1. LiTlRuCl6 (P312): r²SCAN+rVV10 d_NN(Ru–Cl) 2.34 Å, d_NN(Li–Cl) 2.50 Å, d_NN(Tl–Cl) 3.07 Å
2. PbS (P63/m): r²SCAN+rVV10 E above hull 131 meV/atom, E_coh 3.63 eV/atom, density 6.77 g cm⁻³, formation enthalpy with spin-orbit coupling -0.437 eV/atom; vs experimental value: PbS (Fm-3m): cohesive energy = 574.2 kJ/mol (298 K), formation enthalpy = -100.4 kJ/mol (298 K); PbS (galena, Fm-3m): density = 7.6 g/cm³